First-principles data

When SrMnTeO₆ [No. 149] is calculated with r²SCAN+U, the heat capacity at 50 K and constant volume is 24.3 J/(mol K), the heat capacity at 100 K and constant volume is 63.0 J/(mol K), the heat capacity at 200 K and constant volume is 124.2 J/(mol K), the heat capacity at 298 K and constant volume is 162.9 J/(mol K), the heat capacity at 600 K and constant volume is 205.2 J/(mol K) and the heat capacity at 1000 K and constant volume is 216.9 J/(mol K).
We ran r2SCAN on Mn₃Sn₂ [No. 62] and found that its heat capacity at 50 K and constant volume is 41.5 J/(mol K), its heat capacity at 100 K and constant volume is 85.5 J/(mol K), its heat capacity at 200 K and constant volume is 112.5 J/(mol K), its heat capacity at 298 K and constant volume is 119.0 J/(mol K), its heat capacity at 600 K and constant volume is 123.0 J/(mol K) and its heat capacity at 1000 K and constant volume is 124.0 J/(mol K).
When TaPd [P4/nmm] is calculated with PBEsol+DMFT, the Sommerfeld coefficient γ is 2.304 mJ/(mol K²).
When LiTaAl₂ [No. 123] is calculated with r²SCAN, harmonic, the upper-to-lower edge frequency ratio of the lowest phonon band gap (r2SCAN, 1 if no gap) is 1.3, the zero-point energy EZP from r2SCAN phonons is 49.5 meV/atom and the lattice vibrational entropy (r2SCAN, T = 298 K) is 98.0 J/(mol K).
We ran PBEsol+DMFT on NbAl [No. 194] and found that its Sommerfeld coefficient γ is 3.178 mJ/(mol K²).
When BaPd₂Sb₂ [No. 11] is calculated with r²SCAN+rVV10, the energy above the convex hull is 0.0 meV/atom, the cohesive energy per atom is 4.22 eV per atom, the electronic DOS g(EF) is 0.47 per eV per atom, the bare linear specific-heat coefficient γb is 5.55 mJ/(mol K²), the crystallographic density Dx is 8.16 g/cm³ and the heat of formation with spin-orbit effects included is -0.869 eV per atom.
We ran r2SCAN on Zr₃Ni₂₀B₆ [No. 225] and found that its vibrational entropy at 50 K is 32 J/(mol K), its vibrational entropy at 100 K is 165 J/(mol K), its vibrational entropy at 200 K is 461 J/(mol K), its vibrational entropy at 298 K is 693 J/(mol K), its vibrational entropy at 600 K is 1157 J/(mol K) and its vibrational entropy at 1000 K is 1520 J/(mol K).
We ran r²SCAN, quasi-harmonic to first order, at constant pressure, with the electrons' part, if any on Ti₂SiN [No. 194] and found that its r2SCAN isobaric heat capacity at 300 K is 81.2 J/(mol K).
We ran r2SCAN on MnCoAl₂ [No. 123] and found that its energy above the convex hull is 20 meV/atom, its cohesive energy per atom is 4.20 eV per atom, its electronic DOS g(EF) is 0.33 per eV per atom, its bare linear specific-heat coefficient γb is 3.12 mJ/(mol K²) and its crystallographic density Dx is 5.62 g/cm³.
When YPtAu [No. 63] is calculated with r2SCAN, the energy above the convex hull is 33 meV/atom, the cohesive energy per atom is 5.44 eV per atom, the electronic DOS g(EF) is 0.49 per eV per atom, the bare linear specific-heat coefficient γb is 3.48 mJ/(mol K²), the crystallographic density Dx is 12.84 g/cm³ and the heat of formation with spin-orbit effects included is -1.010 eV per atom.
We ran r²SCAN+rVV10 on amorphous Ta₀.₇₅Ba₀.₁₃Ge₀.₁₂O₂.₂₅ (remark: a learned potential made the glass) and found that its phonon contribution to the entropy at 300 K is 2.54 k_B per atom and its energy of zero-point motion is 70.5 meV/atom.
When HfNi₂Si₂ [No. 139] is calculated with PBEsol+DMFT, the Sommerfeld coefficient γ is 5.745 mJ/(mol K²).
When MgZr4Zn3 [P4/mmm] is calculated with r2SCAN, the energy above the convex hull is 49 meV/atom, the cohesive energy per atom is 3.81 eV per atom, the electronic DOS g(EF) is 0.23 per eV per atom, the bare linear specific-heat coefficient γb is 4.40 mJ/(mol K²) and the crystallographic density Dx is 6.36 g/cm³.
We ran r2SCAN on Sc₂NbRh₅ [No. 55] and found that its energy above the convex hull is 70 meV/atom, its cohesive energy per atom is 5.97 eV per atom, its electronic DOS g(EF) is 0.53 per eV per atom, its bare linear specific-heat coefficient γb is 10.08 mJ/(mol K²) and its crystallographic density Dx is 9.28 g/cm³.
We ran r²SCAN+rVV10 on amorphous Sn₀.₃₆Zr₀.₂₆Mg₀.₂Ga₀.₁₈O₁.₇₁ (remark: a learned potential made the glass) and found that its phonon contribution to the entropy at 300 K is 2.29 k_B per atom and its energy of zero-point motion is 69.3 meV/atom.
We ran r²SCAN, quasi-harmonic to first order, at constant pressure, with the electrons' part, if any on Hf₂Cr₂C₃ [No. 12] and found that its r2SCAN isobaric heat capacity at 300 K is 133.0 J/(mol K).
We ran r2SCAN on Pd₂PtSn₄ [No. 166] and found that its energy above the convex hull is 24 meV/atom, its cohesive energy per atom is 4.30 eV per atom, its electronic DOS g(EF) is 0.32 per eV per atom, its bare linear specific-heat coefficient γb is 5.39 mJ/(mol K²), its crystallographic density Dx is 9.88 g/cm³ and its heat of formation with spin-orbit effects included is -0.438 eV per atom.
When K₅AuO₂Te [No. 123] is calculated with r²SCAN+rVV10, the vibrational entropy at 50 K is 55.8 J/(mol K), the vibrational entropy at 100 K is 144.0 J/(mol K), the vibrational entropy at 200 K is 267.3 J/(mol K), the vibrational entropy at 298 K is 348.3 J/(mol K), the vibrational entropy at 600 K is 499.5 J/(mol K) and the vibrational entropy at 1000 K is 612.0 J/(mol K).
We ran PBEsol+DMFT on Ti₂AlN MAX phase ([0001] axis strained uniaxially by -1.6%) and found that its Sommerfeld coefficient γ is 5.252 mJ/(mol K²). In the lab, unstrained Ti2AlN (MAX phase, P63/mmc) shows a Sommerfeld coefficient of 5.92 mJ/(mol K²) (low-temperature heat capacity).
We ran r²SCAN+rVV10 on amorphous Bi39Ta37Zr24 oxide (remark: a learned potential made the glass) and found that its phonon contribution to the entropy at 300 K is 2.77 k_B per atom and its energy of zero-point motion is 63.0 meV/atom.
When PrNiSi₂ [No. 38] is calculated with PBEsol+DMFT, the Sommerfeld coefficient γ is 5.968 mJ/(mol K²).
When CrMnAs₂ [No. 51] is calculated with r2SCAN, the energy above the convex hull is 18 meV/atom, the cohesive energy per atom is 3.53 eV per atom, the electronic DOS g(EF) is 0.36 per eV per atom, the bare linear specific-heat coefficient γb is 3.36 mJ/(mol K²) and the crystallographic density Dx is 6.15 g/cm³.
We ran PBEsol+DMFT on a (10-10)-oriented Ti₂CoGa₃ surface [No. 194] (4.3 Å slab) and found that its Sommerfeld coefficient γ is 44.166 mJ/(mol K²).
When Ti₂MoPd [No. 123] is calculated with r2SCAN, the energy above the convex hull is 0.0 meV/atom, the cohesive energy per atom is 5.20 eV per atom, the electronic DOS g(EF) is 0.61 per eV per atom, the bare linear specific-heat coefficient γb is 5.80 mJ/(mol K²) and the crystallographic density Dx is 7.92 g/cm³.
When ordered Mg₀.₂₅Zn₀.₇₅Se [No. 215] is calculated with r²SCAN, quasi-harmonic to first order, at constant pressure, with the electrons' part, if any, the r2SCAN isobaric heat capacity at 300 K is 47.2 J/(mol K).
We ran r²SCAN+rVV10 on telluronevskite (Bi3TeSe2) [P-3m1] and found that its energy above the convex hull is 2 meV/atom, its cohesive energy per atom is 2.91 eV per atom, its electronic DOS g(EF) is 0.05 per eV per atom, its bare linear specific-heat coefficient γb is 0.66 mJ/(mol K²), its crystallographic density Dx is 7.98 g/cm³ and its heat of formation with spin-orbit effects included is -0.260 eV per atom.
When Ga3AsSb2 [P3m1] is calculated with PET-OMAD-S (machine-learned potential), the lowest zone-center optical phonon frequency (negative if imaginary) is 39.32 cm-1, the isotropically averaged linear thermal expansion coefficient (TEC) at 300 K is 6.238 ×10⁻⁶ K⁻¹, the in-plane (⊥ c) coefficient of linear thermal expansion at 300 K is 8.093 ×10⁻⁶ K⁻¹, the linear thermal expansivity along c at 300 K is 2.528 ×10⁻⁶ K⁻¹, the Grüneisen parameter at 300 K is 0.664 and the heat capacity Cp at 300 K is 142.74 J/(mol K).
We ran r2SCAN on AuIn₂ with 1 of 7 Au atoms replaced by Ni and 1 of 14 In atoms by Sb and found that its reaction volume change ΔV/V0 (elements → compound) is -0.326 %, its enthalpy of formation is -0.274 eV/atom and its reaction energy for formation from competing phases is 0.028 eV/atom.
When MnCu₆Sn [No. 38] is calculated with r2SCAN, the energy above the convex hull is 69 meV/atom, the cohesive energy per atom is 3.70 eV per atom, the electronic DOS g(EF) is 0.29 per eV per atom, the bare linear specific-heat coefficient γb is 5.44 mJ/(mol K²), the crystallographic density Dx is 8.69 g/cm³ and the heat of formation with spin-orbit effects included is 0.037 eV per atom.
When LaRh₃C [No. 221] is calculated with r2SCAN, the energy above the convex hull is 32 meV/atom, the cohesive energy per atom is 5.99 eV per atom, the electronic DOS g(EF) is 0.17 per eV per atom, the bare linear specific-heat coefficient γb is 2.05 mJ/(mol K²) and the crystallographic density Dx is 10.06 g/cm³.
When RuPtAgAl₃ [No. 38] is calculated with PBEsol+DMFT, the Sommerfeld coefficient γ is 8.214 mJ/(mol K²).
When TiMo₃ [No. 71] is calculated with PBEsol+DMFT, the Sommerfeld coefficient γ is 8.512 mJ/(mol K²).